DFT results

| Formula | Space group | Functional | E_hull [meV atom⁻¹] | Atomization energy per atom [eV atom⁻¹] | Total density of states (TDOS) at E_F [per eV per atom] | Sommerfeld parameter γ from the bare DOS at E_F [mJ/(mol K²)] | D_calc [g/cm3] | Heat of formation with spin-orbit effects included [eV atom⁻¹] |
|---|---|---|---|---|---|---|---|---|
| Cu3Pt2Zn4 | C2/m | r²SCAN | 10 | 3.56 | 0.25 | 5.22 | 11.77 | -0.332 |